Calculated properties

C16H18O3 (P2_1, No. 4) / r2SCAN+rVV10 / energy separation between the two highest valence bands 0.00 eV
cubic strontium zirconium oxide (Pm-3m, No. 221) / r²SCAN / energy separation between the two highest valence bands 0.00 eV
CsSr2YBr8 (P2/m, No. 10) / r2SCAN+rVV10 / energy separation between the two highest valence bands 0.58 eV
Tl2PdCl4 (P4/mmm) / r2SCAN+rVV10 / energy separation between the two highest valence bands 0.68 eV
Lu3BiSn4O14 (R-3m, No. 166) / r²SCAN / energy separation between the two highest valence bands 0.23 eV
K2LaHoS4 (P2/m, No. 10) / r2SCAN+rVV10 / energy separation between the two highest valence bands 0.00 eV
Ba3SrNb2O9 (P-3m1, No. 164) / r²SCAN / energy separation between the two highest valence bands 0.02 eV
Ca2InCl5 (Cmcm, No. 63) / r2SCAN+rVV10 / energy separation between the two highest valence bands 0.00 eV
Ba3La3Ti4NbO18 (R3m, No. 160) / r²SCAN / energy separation between the two highest valence bands 0.00 eV
HoMoB4 (Pbam, No. 55) / r²SCAN / energy separation between the two highest valence bands 0.00 eV
CsBBr4 (Cmcm) / r2SCAN+rVV10 / energy separation between the two highest valence bands 0.00 eV
AlTeI (C2/m, No. 12) / r2SCAN+rVV10 / energy separation between the two highest valence bands 0.08 eV
SrCuAs (I4_1md, No. 109) / r²SCAN / energy separation between the two highest valence bands 0.46 eV
CaZnF4 (I4_1/amd, No. 141) / r²SCAN / energy separation between the two highest valence bands 0.00 eV
ordered Rb0.5K1.5InBr3 (C2/m, No. 12) / r2SCAN+rVV10 / energy separation between the two highest valence bands 0.00 eV
Na2Tb2ZrSe6 (C2/m, No. 12) / r2SCAN+rVV10 / energy separation between the two highest valence bands 0.00 eV
C14H21NO (P2_1, No. 4) / r2SCAN+rVV10 / energy separation between the two highest valence bands 0.00 eV
Ca3BiP (R-3c, No. 167) / r2SCAN+rVV10 / energy separation between the two highest valence bands 0.30 eV
K2Ti2Sn2O7 (P-3m1) / r²SCAN / energy separation between the two highest valence bands 1.48 eV
CsKThBr6 (P-31c, No. 163) / r2SCAN+rVV10 / energy separation between the two highest valence bands 0.00 eV
perovskite-type rubidium niobate (Amm2, No. 38) / r²SCAN / energy separation between the two highest valence bands 0.04 eV
AuPaCl6 (P-1, No. 2) / r2SCAN+rVV10 / energy separation between the two highest valence bands 0.31 eV
bismuth scandium oxide (BiScO3) (R3m, No. 160) / r²SCAN / energy separation between the two highest valence bands 0.58 eV
Rb2BaO2 (P2_1/c, No. 14) / r2SCAN+rVV10 / energy separation between the two highest valence bands 0.00 eV
Li6TlNbO6 (R-3m) / r²SCAN / energy separation between the two highest valence bands 0.18 eV
palladium(IV) oxide (PdO2) (Pnnm, No. 58) / r²SCAN / energy separation between the two highest valence bands 0.00 eV
CdP2O6 (P212121) / r²SCAN / energy separation between the two highest valence bands 0.00 eV
RbNa2AsS4 (I-42m, No. 121) / r2SCAN+rVV10 / energy separation between the two highest valence bands 0.01 eV
CsCuGeF6 (C2, No. 5) / r²SCAN / energy separation between the two highest valence bands 0.27 eV
C3H5NO (P2_1/c, No. 14) / r2SCAN+rVV10 / energy separation between the two highest valence bands 0.00 eV
LiAgTc2O8 (P-3m1, No. 164) / r²SCAN / energy separation between the two highest valence bands 0.00 eV
Ba3Sn2P4 (P21/c) / r2SCAN+rVV10 / energy separation between the two highest valence bands 0.00 eV